rVV10 gives sulfuryl chloride in Fdd2, #43 (P = 2 GPa) a min. optical phonon freq. at Γ (imag. as negative) of -43.46 cm⁻¹.